{"formula": "Rb2Mn(HPO4)(H2PO4)F2", "sg": "P21", "xc": "r2SCAN+U", "number of electrons in occupied 3p states per P atom": 1.1, "mean energy of the filled phosphorus 3p states measured from the valence band edge [eV]": -5.89, "number of electrons in occupied 2p states per O atom": 5.1, "mean energy of the filled oxygen 2p states measured from the valence band edge [eV]": -3.62, "number of electrons in occupied 2p states per F atom": 5.7, "mean energy of the filled fluorine 2p states measured from the valence band edge [eV]": -3.46}
{"formula": "Nd2Zn17", "sg": "R-3m", "xc": "r2SCAN", "Bader volume averaged over Nd sites [Å³]": 20.4, "Bader volume averaged over Zn sites [Å³]": 15.3}